Simulation summary

* orthorhombic Ni2AuSn (space group Cmcm): rSCAN calculated bandgap energy 0.00 eV
* Na4P2O7 (space group P212121): r²SCAN C44 27.7 GPa, C55 15.0 GPa, C66 26.2 GPa
* monoclinic Rb2HfBr4I2 (space group C2/m): GGA-PBEsol (remark: without LO-TO splitting) highest optical phonon frequency at Γ 196 cm⁻¹
* monoclinic Ba2CeAcSe4 (space group P2/m): r²SCAN+rVV10 absolute local spin moment on Ce including SOC 1.12 μB
* P-3m1 La2O3(0001)/Pm-3m CsPbF3(100) interface: r²SCAN+rVV10 with HSE06 band edges valence band offset Ev(film) − Ev(substrate) -1.14 eV
* tetragonal CsAl(NH2)4 (space group P4/n): r²SCAN+rVV10 n-type DOS effective mass 0.41 m₀, electron effective density of states (Nc) at 300 K 6.5e+18 cm⁻³, energy separation to the next conduction band 0.97 eV, hole effective mass 6.8 m₀, mh* (DOS) 11 m₀, valence-band effective DOS at 300 K 9.4e+20 cm⁻³
* orthorhombic Ti2S (space group Pnnm), at 600 K: r²SCAN (remark: metallic, and in good metals electrons carry most of the heat; by PBEsol, their part is 8.7 W/(m K) at 300 K; the lattice part leaves out scattering by electrons, so may be too high) phononic part of the thermal conductivity for heat flow along the crystallographic a axis 4.1 W m⁻¹ K⁻¹, κ_lat (b axis) 3.9 W m⁻¹ K⁻¹, lattice thermal conductivity along the c axis 8.6 W m⁻¹ K⁻¹
* rhombohedral K2Th(BO3)2 (space group R-3m): r²SCAN convex hull distance ΔE_hull 34 meV per atom, E_coh 6.27 eV atom⁻¹, crystallographic density Dx 4.39 g/cm³, formation energy with SOC -2.905 eV atom⁻¹